Calculated properties

Crystal	Symmetry	Case	Method	Theoretical bandgap [eV]
Rb2HgNp3S8	R3m	-	HSE06	2.30
tetragonal AgCdHgBSe₄	No. 82	+3% uniaxial strain parallel to [100]	LDA	0.00